Zn₆AuMn (P4/mmm, No. 123) | DFT (r2SCAN) (remark: metallic, and in good metals electrons carry most of the heat) | B/G: 3.18 | longitudinal elastic wave velocity (vl): 4.03 km/s | sound velocity vT (shear mode): 1.89 km/s | average acoustic velocity: 2.13 km/s | Debye temperature TD: 261 K | lower limit of lattice thermal conductivity: 0.74 W/(m K)
Ga₅Cu₆Y₃ (Immm, No. 71) | DFT (r2SCAN) (remark: metallic, and in good metals electrons carry most of the heat) | B/G: 2.38 | longitudinal elastic wave velocity (vl): 4.75 km/s | sound velocity vT (shear mode): 2.47 km/s | average acoustic velocity: 2.76 km/s | Debye temperature TD: 323 K | lower limit of lattice thermal conductivity: 0.83 W/(m K)
Zr₃FeF₁₅ (R3̄c, No. 167) | r2SCAN+U | B/G: 1.81 | longitudinal elastic wave velocity (vl): 6.33 km/s | sound velocity vT (shear mode): 3.57 km/s | average acoustic velocity: 3.97 km/s | Debye temperature TD: 516 K | lower limit of lattice thermal conductivity: 1.4 W/(m K)
Ca4SmO(BO3)3 (Cm) | DFT (r2SCAN) | B/G: 2.56 | longitudinal elastic wave velocity (vl): 6.64 km/s | sound velocity vT (shear mode): 3.36 km/s | average acoustic velocity: 3.77 km/s | Debye temperature TD: 482 K | lower limit of lattice thermal conductivity: 1.4 W/(m K)
OsLiF₆ (R3̄, No. 148) | DFT (r2SCAN) | B/G: 0.96 | longitudinal elastic wave velocity (vl): 2.92 km/s | sound velocity vT (shear mode): 1.93 km/s | average acoustic velocity: 2.11 km/s | Debye temperature TD: 270 K | lower limit of lattice thermal conductivity: 0.70 W/(m K)
Ga₂In₃Sr₃ (Cmcm, No. 63) | DFT (r2SCAN) (remark: metallic, and in good metals electrons carry most of the heat) | B/G: 1.42 | longitudinal elastic wave velocity (vl): 3.77 km/s | sound velocity vT (shear mode): 2.27 km/s | average acoustic velocity: 2.51 km/s | Debye temperature TD: 244 K | lower limit of lattice thermal conductivity: 0.49 W/(m K)
C₂₆H₃₉Cl₂N₂O₄Sc (C2, No. 5) | r2SCAN+rVV10 | B/G: 2.27 | longitudinal elastic wave velocity (vl): 3.65 km/s | sound velocity vT (shear mode): 1.93 km/s | average acoustic velocity: 2.15 km/s | Debye temperature TD: 312 K | lower limit of lattice thermal conductivity: 0.99 W/(m K)
Ga₃PtSr (Cmcm, No. 63) | DFT (r2SCAN) (remark: metallic, and in good metals electrons carry most of the heat) | B/G: 1.90 | longitudinal elastic wave velocity (vl): 4.08 km/s | sound velocity vT (shear mode): 2.27 km/s | average acoustic velocity: 2.53 km/s | Debye temperature TD: 277 K | lower limit of lattice thermal conductivity: 0.65 W/(m K)
HfZr12Zn3 (P4/mmm) | DFT (r2SCAN) (remark: metallic, and in good metals electrons carry most of the heat) | B/G: 2.09 | longitudinal elastic wave velocity (vl): 4.66 km/s | sound velocity vT (shear mode): 2.52 km/s | average acoustic velocity: 2.81 km/s | Debye temperature TD: 302 K | lower limit of lattice thermal conductivity: 0.70 W/(m K)
Ga₂InSc₆ (Immm, No. 71) | DFT (r2SCAN) (remark: metallic, and in good metals electrons carry most of the heat) | B/G: 1.49 | longitudinal elastic wave velocity (vl): 5.59 km/s | sound velocity vT (shear mode): 3.33 km/s | average acoustic velocity: 3.68 km/s | Debye temperature TD: 390 K | lower limit of lattice thermal conductivity: 0.86 W/(m K)
ErAu2In (Fm-3m) | DFT (r2SCAN) (remark: metallic, and in good metals electrons carry most of the heat) | B/G: 4.38 | longitudinal elastic wave velocity (vl): 3.19 km/s | sound velocity vT (shear mode): 1.34 km/s | average acoustic velocity: 1.51 km/s | Debye temperature TD: 164 K | lower limit of lattice thermal conductivity: 0.44 W/(m K)
Cu₄Y₃As₄O₂ (I4/mmm, No. 139) | DFT (r2SCAN) (remark: metallic, and in good metals electrons carry most of the heat) | B/G: 2.42 | longitudinal elastic wave velocity (vl): 4.73 km/s | sound velocity vT (shear mode): 2.44 km/s | average acoustic velocity: 2.73 km/s | Debye temperature TD: 319 K | lower limit of lattice thermal conductivity: 0.82 W/(m K)
Ba4MgAg3 (Pmm2) | DFT (r2SCAN) (remark: metallic, and in good metals electrons carry most of the heat) | B/G: 2.37 | longitudinal elastic wave velocity (vl): 2.53 km/s | sound velocity vT (shear mode): 1.32 km/s | average acoustic velocity: 1.47 km/s | Debye temperature TD: 130 K | lower limit of lattice thermal conductivity: 0.25 W/(m K)
BaMg2BiSb (P3m1) | r2SCAN+rVV10 | B/G: 1.48 | longitudinal elastic wave velocity (vl): 3.77 km/s | sound velocity vT (shear mode): 2.25 km/s | average acoustic velocity: 2.49 km/s | Debye temperature TD: 231 K | lower limit of lattice thermal conductivity: 0.45 W/(m K)
Al₄RhRu₃ (I4/mmm, No. 139) | DFT (r2SCAN) (remark: metallic, and in good metals electrons carry most of the heat) | B/G: 1.77 | longitudinal elastic wave velocity (vl): 6.92 km/s | sound velocity vT (shear mode): 3.93 km/s | average acoustic velocity: 4.37 km/s | Debye temperature TD: 550 K | lower limit of lattice thermal conductivity: 1.5 W/(m K)
SnInLa₂ (Amm2, No. 38) | DFT (r2SCAN) (remark: metallic, and in good metals electrons carry most of the heat) | B/G: 1.80 | longitudinal elastic wave velocity (vl): 3.82 km/s | sound velocity vT (shear mode): 2.16 km/s | average acoustic velocity: 2.40 km/s | Debye temperature TD: 224 K | lower limit of lattice thermal conductivity: 0.44 W/(m K)
Nb₃Ta₂Ti₂ (C2/m, No. 12) | DFT (r2SCAN) (remark: metallic, and in good metals electrons carry most of the heat) | B/G: 6.26 | longitudinal elastic wave velocity (vl): 4.40 km/s | sound velocity vT (shear mode): 1.60 km/s | average acoustic velocity: 1.81 km/s | Debye temperature TD: 207 K | lower limit of lattice thermal conductivity: 0.62 W/(m K)
gamma′-NiFe₃N | DFT (r2SCAN) (remark: metallic, and in good metals electrons carry most of the heat) | B/G: 3.72 | longitudinal elastic wave velocity (vl): 6.11 km/s | sound velocity vT (shear mode): 2.72 km/s | average acoustic velocity: 3.07 km/s | Debye temperature TD: 414 K | lower limit of lattice thermal conductivity: 1.3 W/(m K)
Np₃PbK₄O₁₂ (Im3̄m, No. 229) | DFT (r2SCAN) | B/G: 2.26 | longitudinal elastic wave velocity (vl): 5.04 km/s | sound velocity vT (shear mode): 2.66 km/s | average acoustic velocity: 2.97 km/s | Debye temperature TD: 350 K | lower limit of lattice thermal conductivity: 0.90 W/(m K)
MnPd5Al (P4/mmm) | DFT (r2SCAN) (remark: metallic, and in good metals electrons carry most of the heat) | B/G: 3.14 | longitudinal elastic wave velocity (vl): 4.74 km/s | sound velocity vT (shear mode): 2.24 km/s | average acoustic velocity: 2.52 km/s | Debye temperature TD: 302 K | lower limit of lattice thermal conductivity: 0.83 W/(m K)
Cr₄MnCoS₈ (F4̄3m, No. 216) | DFT (r2SCAN) | B/G: 2.19 | longitudinal elastic wave velocity (vl): 6.17 km/s | sound velocity vT (shear mode): 3.29 km/s | average acoustic velocity: 3.67 km/s | Debye temperature TD: 418 K | lower limit of lattice thermal conductivity: 1.0 W/(m K)
SnMn₂O₄ (Imma, No. 74) | r2SCAN+U | B/G: 2.75 | longitudinal elastic wave velocity (vl): 6.22 km/s | sound velocity vT (shear mode): 3.08 km/s | average acoustic velocity: 3.46 km/s | Debye temperature TD: 442 K | lower limit of lattice thermal conductivity: 1.3 W/(m K); vs measured: SnMn2O4 (spinel, Fd-3m): longitudinal speed of sound 5.99 km/s (polycrystal), transverse speed of sound 3.1 km/s (polycrystal)
NbP2 (C2/m) | DFT (r2SCAN) (remark: metallic, and in good metals electrons carry most of the heat) | B/G: 1.44 | longitudinal elastic wave velocity (vl): 7.61 km/s | sound velocity vT (shear mode): 4.57 km/s | average acoustic velocity: 5.05 km/s | Debye temperature TD: 596 K | lower limit of lattice thermal conductivity: 1.5 W/(m K)
MoMg₂SrN₄ (Pmn2₁, No. 31) | DFT (r2SCAN) | B/G: 2.38 | longitudinal elastic wave velocity (vl): 6.32 km/s | sound velocity vT (shear mode): 3.28 km/s | average acoustic velocity: 3.67 km/s | Debye temperature TD: 447 K | lower limit of lattice thermal conductivity: 1.2 W/(m K)
BaCu2GaGe (P4/nmm) | DFT (r2SCAN) (remark: metallic, and in good metals electrons carry most of the heat) | B/G: 2.21 | longitudinal elastic wave velocity (vl): 3.88 km/s | sound velocity vT (shear mode): 2.06 km/s | average acoustic velocity: 2.31 km/s | Debye temperature TD: 252 K | lower limit of lattice thermal conductivity: 0.60 W/(m K)
MgBa₂F₆ (P3̄m1, No. 164) | DFT (r2SCAN) | B/G: 2.01 | longitudinal elastic wave velocity (vl): 4.97 km/s | sound velocity vT (shear mode): 2.72 km/s | average acoustic velocity: 3.03 km/s | Debye temperature TD: 372 K | lower limit of lattice thermal conductivity: 0.98 W/(m K)
Mo₂Y₂Si₂C (C2/m, No. 12) | DFT (r2SCAN) (remark: metallic, and in good metals electrons carry most of the heat) | B/G: 1.87 | longitudinal elastic wave velocity (vl): 6.49 km/s | sound velocity vT (shear mode): 3.62 km/s | average acoustic velocity: 4.03 km/s | Debye temperature TD: 462 K | lower limit of lattice thermal conductivity: 1.1 W/(m K)
Ta4Nb5Pd2 (P-1) | DFT (r2SCAN) (remark: metallic, and in good metals electrons carry most of the heat) | B/G: 3.36 | longitudinal elastic wave velocity (vl): 4.65 km/s | sound velocity vT (shear mode): 2.15 km/s | average acoustic velocity: 2.42 km/s | Debye temperature TD: 278 K | lower limit of lattice thermal conductivity: 0.74 W/(m K)
Ba2Pt6InGe (C2/m) | DFT (r2SCAN) (remark: metallic, and in good metals electrons carry most of the heat) | B/G: 2.88 | longitudinal elastic wave velocity (vl): 3.43 km/s | sound velocity vT (shear mode): 1.67 km/s | average acoustic velocity: 1.88 km/s | Debye temperature TD: 197 K | lower limit of lattice thermal conductivity: 0.47 W/(m K)
BaGe₄O₉ (P321, No. 150) | DFT (r2SCAN) | B/G: 2.01 | longitudinal elastic wave velocity (vl): 5.68 km/s | sound velocity vT (shear mode): 3.10 km/s | average acoustic velocity: 3.46 km/s | Debye temperature TD: 435 K | lower limit of lattice thermal conductivity: 1.2 W/(m K)
In₅NiZr (P4/mmm, No. 123) | DFT (r2SCAN) (remark: metallic, and in good metals electrons carry most of the heat) | B/G: 3.30 | longitudinal elastic wave velocity (vl): 3.84 km/s | sound velocity vT (shear mode): 1.78 km/s | average acoustic velocity: 2.01 km/s | Debye temperature TD: 216 K | lower limit of lattice thermal conductivity: 0.54 W/(m K)
TaP (P6̄m2, No. 187) | DFT (r2SCAN) (remark: metallic, and in good metals electrons carry most of the heat) | B/G: 1.60 | longitudinal elastic wave velocity (vl): 5.90 km/s | sound velocity vT (shear mode): 3.45 km/s | average acoustic velocity: 3.82 km/s | Debye temperature TD: 454 K | lower limit of lattice thermal conductivity: 1.1 W/(m K)